Calculated properties

r2SCAN meta-GGA run on Ru4Sc11 in Fm-3m, no. 225 finished: S_vib at 50 K = 54 J/(mol K), S_vib at 100 K = 171 J/(mol K), S_vib at 200 K = 370 J/(mol K), S_vib at 298 K = 507 J/(mol K), S_vib at 600 K = 759 J/(mol K), S_vib at 1000 K = 950 J/(mol K)
r2SCAN meta-GGA run on Ag2ZnSiS4 in Pc finished: S_vib at 50 K = 45.6 J/(mol K), S_vib at 100 K = 103.2 J/(mol K), S_vib at 200 K = 196.0 J/(mol K), S_vib at 298 K = 263.2 J/(mol K), S_vib at 600 K = 393.6 J/(mol K), S_vib at 1000 K = 493.6 J/(mol K)